First-principles data

At the r2SCAN meta-GGA level, Cs2Cd(SeO3)2 [R-3m] shows a hull distance of 0.0 meV atom⁻¹, an E_coh of 3.63 eV per atom and a D_calc of 5.09 g/cm3.
At the r²SCAN+rVV10 level, PbPaBr6 [R-3] shows a hull distance of 21 meV atom⁻¹, an E_coh of 3.79 eV per atom, a D_calc of 5.44 g/cm3 and a formation energy per atom including spin-orbit coupling of -1.391 eV per atom.
At the r2SCAN meta-GGA level, Ra4La2RuSbO12 [R-3m] shows a hull distance of 1 meV atom⁻¹, an E_coh of 5.54 eV per atom, a D_calc of 8.07 g/cm3 and a formation energy per atom including spin-orbit coupling of -2.705 eV per atom.
At the r²SCAN+U level, PuS2O9 [P-1] shows a hull distance of 0.0 meV atom⁻¹ and a D_calc of 4.44 g/cm3.
At the r²SCAN+rVV10 level, ZnC4N2H4I2 [P21/m] shows a hull distance of 201 meV atom⁻¹, an E_coh of 4.34 eV per atom, a D_calc of 3.11 g/cm3 and a formation energy per atom including spin-orbit coupling of -0.159 eV per atom.
According to r²SCAN+rVV10, NHS2O4F2 [P21] has a hull distance of 75 meV atom⁻¹, an E_coh of 3.84 eV per atom and a D_calc of 2.39 g/cm3.
At the r2SCAN meta-GGA level, NaLiSnF6 [P-31c] shows a hull distance of 17 meV atom⁻¹, an E_coh of 4.19 eV per atom, a D_calc of 3.76 g/cm3 and a formation energy per atom including spin-orbit coupling of -2.945 eV per atom.
According to r²SCAN+rVV10, C5H4ClN3O2 [Pnma] has a hull distance of 429 meV atom⁻¹, an E_coh of 4.76 eV per atom and a D_calc of 1.86 g/cm3.
According to r2SCAN meta-GGA, Cu2GaBSe4 [I-4] has a hull distance of 36 meV atom⁻¹, an E_coh of 3.74 eV per atom and a D_calc of 5.63 g/cm3.
According to r²SCAN+U+rVV10, Rb3CoCl5 [I4/mcm] has a hull distance of 0.0 meV atom⁻¹ and a D_calc of 3.10 g/cm3.
At the r2SCAN meta-GGA level, Rb2Pu3ZrO12 [Cm] shows a hull distance of 124 meV atom⁻¹, an E_coh of 5.54 eV per atom, a D_calc of 6.07 g/cm3 and a formation energy per atom including spin-orbit coupling of -2.788 eV per atom.
According to r²SCAN+U, RbInTiF6 [Cm] has a hull distance of 23 meV atom⁻¹ and a D_calc of 4.03 g/cm3.
According to r2SCAN meta-GGA, BaLaON [Pmc21] has a hull distance of 101 meV atom⁻¹, an E_coh of 5.44 eV per atom and a D_calc of 5.25 g/cm3.
At the r2SCAN meta-GGA level, HfNb3O6 [R-3] shows a hull distance of 0.0 meV atom⁻¹, an E_coh of 7.16 eV per atom, a D_calc of 6.58 g/cm3 and a formation energy per atom including spin-orbit coupling of -2.893 eV per atom.
According to r²SCAN+rVV10, TlAgSr2I6 [R3] has a hull distance of 62 meV atom⁻¹, an E_coh of 3.13 eV per atom, a D_calc of 4.91 g/cm3 and a formation energy per atom including spin-orbit coupling of -1.282 eV per atom.
At the r²SCAN+rVV10 level, CIPS (CuInP2S6) [Cc] shows a hull distance of 1 meV atom⁻¹, an E_coh of 3.69 eV per atom and a D_calc of 3.41 g/cm3.